With r2SCAN, we obtain for monoclinic Fe4Ti2HfAs4 [#6] a net magnetization of 0.00 μB per atom.
With r2SCAN, we obtain for Hf2NiIr5 [Pbam] a DOS at EF with SOC of 0.59 per eV per atom and an atomisation energy per atom including spin-orbit effects of 6.85 eV atom⁻¹.
Calculations on a neutral hafnium vacancy (V_Hf) in rhombohedral RhTi3Hf2 [#166] (cell size N_atoms = 24) with r2SCAN yield an avg. 1NN radial relaxation around the defect (+ outward, − inward) of 0.056 Å and a displacement d_max of the most displaced host atom of 0.099 Å.
With r2SCAN+rVV10, we obtain for orthorhombic Li(NH3)BH4 (monoammine lithium borohydride) [#62] an average Li Bader charge of 0.90 e, an average B Bader charge of 1.79 e, an average N Bader charge of -1.21 e and an average H Bader charge of -0.21 e.
Calculations on delafossite CuLaO2 (uniaxial strain ε = +3% along [11-20]) with PBEsol yield a calculated energy band gap of 2.25 eV.
With r2SCAN, we obtain for orthorhombic Al4PtGe5 [#63] a cell volume per atom of 20.2 A^3/atom.
With r2SCAN+rVV10, we obtain for monoclinic Al2Ag2Te3S [#5] a formation energy of the most stable exchange antisite pair of 1.26 eV.
With r2SCAN, we obtain for Y3ZrS6 [R-3] an elastic constant C15 of 3.3 GPa.
Calculations on free carriers (electrons) in monoclinic PdLaKO3 [#12] with r2SCAN + spin-orbit coupling (remark: The undoped crystal's own electrons and holes change the coefficient by 10 μV/K or more up to 10¹⁸ per cm³ at 600 K and up to 10¹⁹ at 900 K, and the second set's often at heavier doping and lower temperature too. Those values hang on the gap, and on giving electrons and holes the same relaxation time. r2SCAN usually makes a gap too narrow. HSE06 gives these bands a gap of 2.19 eV) yield a maximum power factor divided by relaxation time at 300 K of 18 ×10¹⁰ W/(m K² s), a maximum power factor divided by relaxation time at 600 K of 43 ×10¹⁰ W/(m K² s) and a maximum power factor divided by relaxation time at 900 K of 67 ×10¹⁰ W/(m K² s).
Calculations on orthorhombic Pt3IrHf4 [#25] with r2SCAN yield an incompressibility of 192 GPa.
Calculations on a (001) surface slab of Ga2PdBa2 (thickness t ≈ 11 Å (ordered-cell indices), Cd substitution at the outermost Ga sites) with r2SCAN yield a near-Fermi-level density of states (DOS, window half-width ≈ 0.2 eV) of 0.816 states/eV per atom.
With PBEsol, we obtain for scheelite-type calcium wolframate (remark: without LO-TO splitting) a top zone-centre optical mode of 903 1/cm. When it is measured, the highest zone-centre phonon is 912 cm⁻¹ (scheelite, single crystal, Raman, Ag mode).
Calculations on the beryllium self-interstitial (Be_i) in monoclinic Be2MgTe3 [#9] with r2SCAN+rVV10 with HSE06 band edges (remark: further charges may be stable) yield a zero-phonon transition energy for hole capture by the q = 0 defect of 1.71 eV, a relaxation energy for hole capture in charge state 0 of 0.74 eV, an average vibrational quantum for hole capture by a center of charge 0 of 33 meV, a classical nonradiative hole-trapping barrier (defect charge 0 before capture) of 0.32 eV, a luminescence band maximum for radiative capture of a hole by the defect with charge 0 of 0.97 eV and an emission bandwidth at 300 K for hole capture by a center of charge 0 of 0.49 eV.
With r2SCAN with HSE06 band edges, we obtain for fluorine on the oxygen site (F_O) in brownmillerite C2A (8c site (0.01, 0.75, 0.24), most favorable growth conditions for this defect) a charge-state +1 formation energy (EF at the VB maximum) of -2.78 eV.
Calculations on trigonal MgGeSnS3 [#156] with PET-OMat-S (machine-learned potential) (remark: without LO-TO splitting) yield a top zone-centre optical mode of 280 1/cm.
Calculations on hexagonal Sn5Ba [#191] with r2SCAN yield a NN Sn–Sn separation of 2.94 Å and a shortest Ba–Sn bond length of 3.62 Å.
Calculations on nitrate of potash phase IV with r2SCAN yield an rms atomic displacement of potassium per Cartesian direction at 0 K of 0.064 Å, an rms atomic displacement of nitrogen per Cartesian direction at 0 K of 0.061 Å and an rms atomic displacement of oxygen per Cartesian direction at 0 K of 0.078 Å.
Calculations on tetragonal Sc2SbTe (1 1 0) [#123] with r2SCAN+rVV10 yield a work function φ of 3.59 eV.
Calculations on inverse spinel ferrous orthotitanate [#74] with PBE+U yield a unit cell dimension a of 5.940 Å, a cell parameter along the b axis of 6.013 Å and a c lattice constant of 9.000 Å.
Calculations on tetragonal TcAc2O5 [#87] with r2SCAN yield an energy above the convex hull of 0.0 meV per atom, a cohesion energy of 6.43 eV atom⁻¹, a calculated density of 8.11 g cm⁻³ and a formation energy with SOC of -2.991 eV atom⁻¹.
With r2SCAN+U, we obtain for monoclinic Co3NiTlO8 [#12] a B/G of 1.88, a vl of 5.34 km s⁻¹, a transverse acoustic velocity of 2.98 km s⁻¹, a mean sound velocity vm of 3.32 km s⁻¹, a Debye temp. of 436 K and a minimum phonon thermal conductivity of 1.2 W/m-K.
Calculations on monoclinic Zr2S3 [#12] with r2SCAN yield a Zr 4d contribution to N(EF) in states per eV per Zr atom of 0.94 and a S 3p contribution to N(EF) in states per eV per S atom of 0.11.
Calculations on a neutral sulfur vacancy (Vac_S) in rhombohedral VNa3O3S [#161] (under sulfur-rich conditions) with r2SCAN yield an E_f (unrelaxed) of 3.95 eV and a total moment difference (final − initial) of 0.0 Bohr magnetons.
Calculations on CuMn2O4 [Imma] with r2SCAN+U yield a spin polarization at the Fermi level of 100 %.